Formula; Symmetry; Method; Result
AlB3N4; P-43m; DFT (PBE); unit cell volume (8 atoms) 56.59 Å³
YScGaN3; Imm2; BLYP; unit-cell volume (Z = 2) 151.5 Å³
AgZr4InC2; P-6m2; DFT-LDA; unit-cell volume (Z = 1) 135.8 Å³
C15H10O2; #2; r2SCAN+rVV10; "unit cell volume (54 atoms) 515.2 Å³; volume per atom 9.540 Å³"
Pb2FeNbO6; P4/mmm; DFT (PBEsol); "unit cell volume 123.9 Å³; number of formula units Z 1"
lithium zinc aluminum phosphide (LiZnAl3P4); #115; r2SCANh; "unit cell volume 168.7 Å³; number of atoms in the cell 9"
tetragonal zircon bismuth vanadate; -; DFT (r2SCAN); unit-cell volume (Z = 4) 344.8 Å³
chalcopyrite copper aluminum disulfide; #122; MACE-MPA-0 (machine-learned potential); "unit cell volume 301.2 Å³; number of atoms in the cell 16; volume per atom 18.82 Å³"
Ba2TbVO6; Fm-3m; DFT (r2SCAN); "cell volume (Z = 4) 567.2 Å³; volume per atom 14.18 Å³"
LaNi2As2; P4/nmm; DFT (r2SCAN); "unit-cell volume (Z = 2) 170.1 Å³; volume per atom 17.01 Å³"
Mg4CGe; P4/mmm; DFT (PBE); volume of the conventional unit cell (Z = 1) 108.9 Å³
LaAuAl5 intermetallic; #123; vdW-DF; "unit cell volume 151.1 Å³; number of atoms in the cell 7"